Simulation summary

With DFT-r2SCAN, we obtain for SmMnSi₂ (space group No. 63) a volume of the conventional unit cell of 287.2 Å³, a number of atoms in the cell of 16 and a volume per atom of 17.95 Å³.

Calculations on Ag₃Au₅Se₄ (space group No. 2) with r2SCAN+rVV10 yield a cell volume (Z = 1) of 279.5 Å³ and a volume per atom of 23.29 Å³.

Calculations on Na₃NbSeS₃ (space group No. 160) with r2SCAN+D3 yield a unit cell volume (hexagonal axes) of 546.5 Å³ and a number of atoms in the cell of 24.

Calculations on KBaAuS₂ (space group No. 13) with r2SCAN+rVV10 yield a cell volume (10 atoms) of 293.2 Å³.